- CeNiSn (Pnma): r2SCAN L* 74, CIE a* 2, b* (CIELAB color) 3, chroma (C*ab) 4
- Ag4InAl2 (P3m1): r2SCAN L* 90, CIE a* -1, b* (CIELAB color) -1, chroma (C*ab) 2
- Ru2RhPt6 (C2/m): r2SCAN L* 91, CIE a* 0.00, b* (CIELAB color) 3, chroma (C*ab) 3
- ThZn3Ga (I4mm): r2SCAN L* 80, CIE a* 3, b* (CIELAB color) -3, chroma (C*ab) 5
- La2AuZn3 (Fmmm): r2SCAN L* 84, CIE a* -3, b* (CIELAB color) 10, chroma (C*ab) 10
- Zr4C2Se (R-3m): r2SCAN L* 69, CIE a* 4, b* (CIELAB color) 7, chroma (C*ab) 9
- Ti3PtC (Imma): r2SCAN L* 74, CIE a* 3, b* (CIELAB color) 0.00, chroma (C*ab) 3
- LaRuRhAs2 (I-4m2): r2SCAN L* 75, CIE a* -1, b* (CIELAB color) 4, chroma (C*ab) 4
- Ag2Pt2O7 (Fd-3m): r2SCAN L* 54, CIE a* 15, b* (CIELAB color) 5, chroma (C*ab) 16
- Li2Ag2Al (C2/m): r2SCAN L* 93, CIE a* -3, b* (CIELAB color) 6, chroma (C*ab) 7
- LaSc3Cu8 (P3m1): r2SCAN L* 80, CIE a* 0.00, b* (CIELAB color) 10, chroma (C*ab) 10
- Y3Ru2Tl (P4/mmm): r2SCAN L* 74, CIE a* 4, b* (CIELAB color) 0.00, chroma (C*ab) 4
- La2CuIn8 (P4/mmm): r2SCAN L* 88, CIE a* -2, b* (CIELAB color) 6, chroma (C*ab) 6
- Nb4AuC3 (P6_3/mmc): r2SCAN L* 80, CIE a* 1, b* (CIELAB color) 5, chroma (C*ab) 5
- HfZr3S6 (C2/m): r2SCAN L* 61, CIE a* 12, b* (CIELAB color) 14, chroma (C*ab) 18
- BaMg2Sn4 (Immm): r2SCAN L* 78, CIE a* -2, b* (CIELAB color) -5, chroma (C*ab) 5